Computed values

Task: estimate the r2SCAN+rVV10 result for rhombohedral La$_{8}$P$_{3}$OS$_{4}$ in No. 166.
Answer: electrons per atom (filled shells, La 5d) 1.9, band centre from the Fermi level (filled shells, La 5d) -3.01 eV, electrons per atom (filled shells, La 4f) 0.2, band centre from the Fermi level (filled shells, La 4f) -2.49 eV, electrons per atom (filled shells, P 3p) 3.7 and band centre from the Fermi level (filled shells, P 3p) -2.66 eV